Calculated properties

| Compound | Symmetry | Case | Theory | Remark | Result |
|---|---|---|---|---|---|
| Ruddlesden-Popper Sr3Fe2O7 | - | j: 1.0, double counting: following, bands: r2scan, kelvin: 600 | r²SCAN+DMFT at 600 K with J = 1 eV | - | DMFT magnetic-ion character of the band-edge states (lesser of the two edge values, 0 if there is no gap or a broad band defines it) 0.00 % |
| C5H7N3S | #14 | - | HSE06 | - | computed minimum direct band gap 4.94 eV; computed fundamental gap including spin–orbit effects 4.94 eV |
| ZnCrN2 | #33 | - | HSE06 | - | computed band gap E_g 0.51 eV |
| ScAlTeO6 | P-31c | Al vacancy | r²SCAN with HSE06 band edges | further charges may be stable | charge-state transition level (+1/+2) referenced to the VBM 1.13 eV; charge-state transition level (+1/+2) under the CBM 4.16 eV; charge-state transition level (−1/+1) referenced to the VBM 1.43 eV; charge-state transition level (−1/+1) under the CBM 3.86 eV; charge-state transition level (−3/−2) referenced to the VBM 2.03 eV; charge-state transition level (−3/−2) under the CBM 3.26 eV |
| Be2PdCl6 | #12 | - | optB86b-vdW | - | interchain E_b 120 meV/Å; formation energy of a single chain from the most stable bulk polymorph 147 meV/Å |
| Sn(SeO3)2 | P21/c | - | r²SCAN+SOC | - | band gap E_g including spin-orbit coupling (r2SCAN) 4.00 eV |
| Gd2Cu2O2TeSe | P4mm | - | r²SCAN | - | zz component of the Cu electric-field-gradient tensor in its principal axis system 1.02 ×10²¹ V/m²; EFG asymmetry parameter η at the Cu site 0.11; abs(C_Q) for Cu 5.43 MHz; highest Cu NQR frequency 2.72 MHz; zz component of the O electric-field-gradient tensor in its principal axis system 0.55 ×10²¹ V/m²; EFG asymmetry parameter η at the O site 0.77 |
| CaPtGa6 | #123 | -1% isotropic strain within the (001) plane | PBEsol | - | volume per atom 18.7 Å3/atom |
| La4Co3RuSi4 | P-4m2 | - | r²SCAN | - | C11 161 GPa; C12 43.2 GPa; C13 33.8 GPa; C33 44.5 GPa; C44 25.4 GPa; C66 88.3 GPa |
| Si2N2O | Cmc21 | P on Si's site next to interstitial H | PBE0 | some electrons of P_Si–H_i(-4) may be the host's own; P_Si–H_i(-4) may not be converged; the host may rearrange around P_Si–H_i(-4) | charge-state transition level (−4/−2) referenced to the VBM 6.66 eV |
| SrCa2Te3 | Immm | at 600 K | r²SCAN+rVV10 | - | lattice thermal conductivity κ_L in the a direction 3.2 W m-1 K-1; κ_L along b 3.8 W m-1 K-1; lattice thermal conductivity along the c axis 3.0 W m-1 K-1 |
| Mg2Si2PAs3 | P1 | - | HSE06 | - | computed band gap E_g 1.85 eV |
| Ge2SeS3 | #8 | - | r²SCAN | signs depend on the cell's orientation | second-order nonlinear coefficient d32 2.56 pm/V; second-order nonlinear coefficient d11 1.94 pm/V; second-order nonlinear coefficient d13 0.88 pm/V; second-order nonlinear coefficient d12 0.61 pm/V; second-order nonlinear coefficient d31 0.41 pm/V; second-order nonlinear coefficient d33 0.36 pm/V |
| Hf2Zr6ON | #225 | -1% uniaxial deformation along [110] | PBEsol | - | volume per atom 18.0 Å3/atom |
| V2Cu | #11 | - | r²SCAN | - | modulus of elasticity in shear 67.6 GPa; Young's modulus 178 GPa; negative ratio of transverse to axial strain 0.32; calculated density 7.16 g/cc; incompressibility K 161 GPa; A^U 0.42 |
| Ta4WGeB2 | #140 | - | r²SCAN | - | zz component of the Ta electric-field-gradient tensor in its principal axis system -9.73 ×10²¹ V/m²; EFG asymmetry parameter η at the Ta site 0.56; abs(C_Q) for Ta 746 MHz; highest Ta NQR frequency 155 MHz; zz component of the W electric-field-gradient tensor in its principal axis system 13.6 ×10²¹ V/m²; EFG asymmetry parameter η at the W site 0.00 |
| Y2WO6 (yttrium oxytungstate) | #136 | - | r²SCAN shifted to the HSE06 gap | - | ordinary refractive index at 589 nm 2.13; real part of the refractive index for E ∥ c at 589 nm 2.19 |
| MgNbVO6 | #102 | - | r²SCAN | - | E_form -2.73 eV atom⁻¹ |
| ScPdPtAg | #47 | - | r²SCAN | - | per-atom electron population of the occupied Ag(4d) states 9.7; silver 4d band centre (filled states only, Fermi level at zero) -5.68 eV |
| FrSc(CO3)2 | C2/c | - | r²SCAN | - | hole effective mass along the b axis 3.0 m_0; hole mass along the a-axis 3.3 m_0 |
| Rh4GaGe3 | #146 | - | r²SCAN | - | incompressibility 145 GPa |
| CoPt5 | #189 | aluminum replacing platinum (Al_Pt) (next to 2 Co and 10 Pt), 1 of 30 replaced | r²SCAN | - | energy of substitution -2.83 eV |
| Zr2Ga | #140 | - | r²SCAN | - | average phonon frequency of the Zr atoms 142 cm-1; average phonon frequency of the Ga atoms 167 cm-1 |
| Zn4P6N12S | I-43m | N on S's site | r²SCAN with HSE06 band edges | - | ZPL (e⁻ capture at q = 0) 4.48 eV; Franck-Condon shift d_FC for capture of an electron by a center of charge 0 2.07 eV; mean phonon energy ħω for electron capture at q = 0 26 meV; Huang–Rhys factor (lower bound) for electron capture in the 0 charge state 79.7; classical barrier for electron capture by multiphonon emission at a center of charge 0 0.70 eV; peak emission energy E_em for electron capture at charge 0 (if radiative) 2.41 eV |